{"formula": "Li4UO5", "sg": "I4/m", "xc": "r2SCAN+U", "crystal density [g/cm^3]": 5.78, "signed distance to the hull of all other phases (positive above) [meV atom⁻¹]": -21}
{"formula": "Ba2HfSnS6", "sg": "P21/c, no. 14", "xc": "r2SCAN+rVV10", "crystal density [g/cm^3]": 5.21, "signed distance to the hull of all other phases (positive above) [meV atom⁻¹]": 15, "cohesive energy E_c [eV per atom]": 5.05}